Within r2SCAN+rVV10, tetragonal strontium magnesium gold antimonide (Sr$_2$MgAu$_3$Sb$_4$) (space group P$\bar{4}$m2, No. 115) is found to have a mean Bader basin volume (Sr) of 20.8 Å³, a mean Bader basin volume (Mg) of 7.2 Å³, a mean Bader basin volume (Au) of 28.0 Å³ and a mean Bader basin volume (Sb) of 31.8 Å³.